| Formula | Space group | Method | Remark | Total magnetic moment [μB/formula unit] |
|---|---|---|---|---|
| AuBa<sub>2</sub>InO<sub>4</sub> | P4/mmm, #123 | r2SCAN | - | 0.00 |
| Fe<sub>2</sub>Si | P6<sub>3</sub>/mmc, #194 | PBEsol | another spin order may be lower | 3.14 |